Hf2SnS4Se2 (P3m1) (+1.5% biaxial strain in the (0001) plane, other dimensions held) was studied in r²SCAN+rVV10, where its E$_{strain}$ equals 5.262 meV per atom and its average in-plane stress (σ$_{xx}$ + σ$_{yy}$)/2 (tensile > 0) equals 2.409 GPa. Hf3TiN2 (Amm2) (+1% biaxial strain in the (001) plane, other dimensions held) was studied in PET-OMAD-S (machine-learned potential), where its E$_{strain}$ equals 3.812 meV per atom and its average in-plane stress (σ$_{xx}$ + σ$_{yy}$)/2 (tensile > 0) equals 4.230 GPa. Pt$_{4}$Ru$_{4}$Mo$_{4}$W$_{3}$Ta (Immm) ((001)-plane biaxial strain: -4.5%, cell clamped out of plane) was studied in r2SCAN meta-GGA (remark: doubtful), where its E$_{strain}$ equals 150.1 meV per atom. TiLi$_{2}$Ag$_{2}$S$_{4}$ (I$\bar{4}$2m) (+1% strain applied along the [001] axis) was studied in PET-OMat-S (machine-learned potential), where its E$_{strain}$ equals 0.200 meV per atom and its axial stress under uniaxial loading (tensile positive) equals 0.309 GPa.